Calculations on melt-quenched amorphous Ge$_{31}$As$_{31}$S$_{38}$ with r²SCAN+rVV10 (remark: a learned potential made the glass) yield a high-frequency dielectric constant of 9.34 and a static relative permittivity of 13.5.
Calculations on Zn5In2Te8 (I-4m2) with r²SCAN+rVV10 yield a NN Zn–Te separation of 2.61 Å and a NN In–Te separation of 2.76 Å.
With DFT-HSE06, we obtain for CaMgSe$_2$ (R-3m) a calculated band gap of 3.38 eV.
Calculations on CdLi$_2$MgSb$_2$ (P-4m2) (in the unit cell of Li$_2$MgCdBi$_2$) with DFT-PBEsol yield a conduction-band effective mass of 0.07 m₀.
With DFT-r2SCAN, we obtain for CuO$_4$Y$_2$ (Cmce) (remark: elastically unstable) an elastic stiffness C11 of 245 GPa, an elastic stiffness C12 of 54.3 GPa, an elastic stiffness C13 of 55.3 GPa, an elastic stiffness C22 of 354 GPa, an elastic stiffness C23 of 78.0 GPa and an elastic stiffness C33 of 358 GPa.
Calculations on GaTaO4 (C2/m) (at 300 K) with DFT-r2SCAN yield a frequency at 50% cumulative lattice thermal conductivity for 100 nm grains of 89 cm^-1 and a frequency at 90% cumulative lattice thermal conductivity for 100 nm grains of 300 cm^-1.
With r²SCAN+rVV10, we obtain for SrTl2Po2 (R-3m) a splitting of the top two valence bands of 0.86 eV.
With DFT-r2SCAN, we obtain for AlFe$_6$Ga$_2$ (P-3m1) a crystal density of 7.47 g/cm3, an energy relative to the most stable decomposition products of 86 meV atom⁻¹, an E$_{coh}$ of 4.21 eV per atom and a N(E$_F$) of 0.97 per eV per atom.